Simulation summary

We ran DFT (r2SCAN) on Th$_{7}$Rh$_{3}$ in P6$_{3}$mc and found that its ΔE$_{f}$ is -0.61 eV/atom. Experimentally, Th7Rh3 (P63mc) has a formation enthalpy of -757.3 kJ/mol, or -0.7849 eV/atom (hexagonal, 298 K). When ordered Cd$_{0.2}$Hg$_{0.2}$Mg$_{0.5}$Zn$_{0.1}$Se in Pm is calculated with vdW-DF3-opt2 (remark: doubtful: it includes the strain energy of another functional's geometry), the ΔE$_{f}$ is -0.88 eV/atom. We ran DFT (r2SCAN) on Sr3Pd3In in Cmcm and found that its ΔE$_{f}$ is -0.65 eV/atom. When As$_{4}$N$_{6}$O in Pnnm is calculated with MACE-MPA-0 (machine-learned potential), the ΔE$_{f}$ is 0.42 eV/atom. When Ga5BP4Sb2 in Pmm2 is calculated with PET-OMat-S (machine-learned potential), the ΔE$_{f}$ is -0.13 eV/atom. When TaRuSi in Pnma is calculated with DFT (r2SCAN), the ΔE$_{f}$ is -0.71 eV/atom. When LaZn$_{2}$Ga$_{3}$ in P6/mmm is calculated with DFT-PBEsol, the ΔE$_{f}$ is -0.36 eV/atom. We ran DFT-PBEsol on alpha-VIr in Cmmm and found that its ΔE$_{f}$ is -0.53 eV/atom.